Computed values

formula; symmetry; system; theory; pair binding energy ((La_Hf–Ta_Hf)^+1 formed from La_Hf^0 + Ta_Hf^+1, positive if bound) [eV]; pair binding energy ((La_Hf–Ta_Hf)^0 formed from La_Hf^-1 + Ta_Hf^+1, positive if bound) [eV]; pair binding energy ((La_Hf–Ta_Hf)^-1 formed from La_Hf^-1 + Ta_Hf^0, positive if bound) [eV]; pair binding energy ((La_Hf–Ta_Hf)^-2 formed from La_Hf^-1 + Ta_Hf^-1, positive if bound) [eV]
monoclinic HfO2; P2_1/c; complex of a substitutional La impurity at the Hf site and a substitutional Ta impurity at the Hf site (La_Hf–Ta_Hf); DFT (r2SCAN); 0.18; 0.33; 0.16; -0.03